We ran r2SCAN meta-GGA on dhcp Sm (space group P63/mmc) and found that its unit cell volume is 135.4 Å³ and its number of atoms in the cell is 4.
We ran r2SCAN meta-GGA on Hf2ZrSe6 (space group Cm) and found that its unit cell volume is 464.1 Å³ and its number of atoms in the cell is 18.
When Fe4PdPtB4 (space group P4/m) is calculated with HSE06 hybrid DFT, the unit cell volume (Z = 1) is 102.0 Å³.
When MgMnCl4 (space group P2/c) is calculated with r2SCAN+U+rVV10, the unit cell volume (Z = 2) is 269.5 Å³.
When ZrTi3Ni4Ge4 (space group P-43m) is calculated with r2SCAN+rVV10, the unit cell volume is 182.1 Å³ and the number of atoms in the cell is 12.
When MgPtAl (space group P63/mmc) is calculated with r2SCAN meta-GGA, the unit cell volume (Z = 2) is 95.52 Å³.
When indium (space group I41/amd) is calculated with r2SCAN meta-GGA, the unit cell volume is 109.6 Å³ and the number of atoms in the cell is 4.
We ran MACE-MPA-0 (machine-learned potential) on CaLaRu2Sn2 (space group P4mm) and found that its unit cell volume is 149.9 Å³ and its number of formula units Z is 1.
When Ag4Cu2Ni3 (space group Cm) is calculated with EAM (force field), the unit cell volume is 259.0 Å³, the number of formula units Z is 2 and the volume per atom is 14.39 Å³.
When TiPdPt2Si3Ge (space group Pm) is calculated with PET-OMat-S (machine-learned potential), the unit cell volume (8 atoms) is 126.4 Å³ and the volume per atom is 15.81 Å³.
When Ca2C2Te (space group C2/m) is calculated with r2SCAN meta-GGA, the unit cell volume (Z = 2) is 224.5 Å³.
We ran r2SCAN+rVV10 on La5SbSe4 (space group Immm) and found that its unit cell volume is 589.0 Å³ and its number of formula units Z is 2.
When HfZrPd (space group P4/nmm) is calculated with r2SCAN meta-GGA, the unit cell volume is 117.8 Å³ and the number of formula units Z is 2.
When BaMgIn3 (space group I-4m2) is calculated with HSE06 hybrid DFT, the unit cell volume (Z = 2) is 296.0 Å³ and the volume per atom is 29.60 Å³.
We ran r2SCAN+rVV10 on Sr2PbLaI3 (space group P4/mmm) and found that its unit cell volume is 288.5 Å³ and its number of formula units Z is 1.
When ordered AlTe0.5Se0.5 (space group C2) is calculated with rMS-RPBEl, the unit cell volume (24 atoms) is 541.8 Å³.
We ran DFT (PBEsol) on Fe2ZrGe2 (space group I4/mmm) and found that its unit cell volume is 145.3 Å³ and its number of formula units Z is 2.
We ran r2SCAN meta-GGA on Ca4Sn2S3O5 (space group Pm) and found that its unit cell volume is 245.1 Å³ and its number of formula units Z is 1.
We ran SevenNet-0 (machine-learned potential) on AgCuSn2 (space group P-3m1) and found that its unit cell volume (Z = 1) is 86.46 Å³ and its volume per atom is 21.61 Å³.
When Zn8Be8Ge16PN31 (space group P1) is calculated with B3LYP, the unit cell volume (Z = 1) is 686.1 Å³.
When Pt4Ge5 (space group Cmc21) is calculated with r2SCAN meta-GGA, the unit cell volume (Z = 4) is 613.8 Å³ and the volume per atom is 17.05 Å³.
When Co3Ga (space group P63/mmc) is calculated with r2SCAN meta-GGA, the unit cell volume (Z = 2) is 91.04 Å³.
We ran HSEsol on Nb4GaC2 (space group R-3m) and found that its unit cell volume (hexagonal axes, 21 atoms) is 292.9 Å³.
We ran r2SCAN meta-GGA on WMo2 (space group I4/mmm) and found that its unit cell volume (6 atoms) is 94.67 Å³.